Simulation summary

vdW-DF gives 1T-tin(IV) selenide (space group P-3m1) a cell volume V of 91.02 Å³ and a number of formula units Z of 1. DFT (PBEsol) predicts that MgRhCuSn (space group F-43m) has a cell volume V of 248.2 Å³, a number of formula units Z of 4 and a volume per atom of 15.51 Å³. mBEEF gives VMo3 (space group Immm) a cell volume V (Z = 2) of 118.2 Å³. PET-OMat-S (machine-learned potential) predicts that hafnium molybdenum nitride (HfMoN2) (space group Pmmn) has a cell volume V of 86.96 Å³ and a number of formula units Z of 2. MS1 predicts that Hf2Rh intermetallic (space group P-3m1) has a cell volume V (6 atoms) of 107.6 Å³. HSE06 hybrid DFT gives strontium thioaluminate (SrAl2S4) (space group I422) a cell volume V of 331.1 Å³ and a number of atoms in the cell of 14. r2SCAN meta-GGA predicts that Ni2PtAuBi6 (space group Pm) has a cell volume V (10 atoms) of 241.3 Å³. r2SCAN meta-GGA predicts that Nb2CAs MAX phase has a cell volume V of 115.0 Å³ and a number of atoms in the cell of 8. r²SCAN+rVV10 gives La4AuPS2 (space group P2/m) a cell volume V (8 atoms) of 215.6 Å³. r²SCAN+rVV10 predicts that manganese(II) telluride (MnTe) (space group P-3m1) has a cell volume V of 119.8 Å³, a number of formula units Z of 2 and a volume per atom of 29.95 Å³. HSE06 hybrid DFT gives PdCoO2 delafossite a cell volume V (hexagonal axes) of 121.8 Å³ and a number of formula units Z of 3. PET-OMat-S (machine-learned potential) predicts that MoRuSi (space group I4mm) has a cell volume V (6 atoms) of 82.23 Å³. DFT-LDA predicts that strontium palladium copper nitride (Sr2PdCuN) (space group P4/mmm) has a cell volume V of 96.51 Å³, a number of formula units Z of 1 and a volume per atom of 19.30 Å³. r2SCAN meta-GGA gives In4N3As (space group P3m1) a cell volume V of 146.0 Å³, a number of formula units Z of 1 and a volume per atom of 18.25 Å³. PET-OMat-S (machine-learned potential) gives beta-tin germanium (space group I4_1/amd) a cell volume V of 77.38 Å³ and a number of atoms in the cell of 4. r²SCAN+rVV10 gives Al3Te3I (space group Pnma) a cell volume V (28 atoms) of 923.2 Å³ and a volume per atom of 32.97 Å³.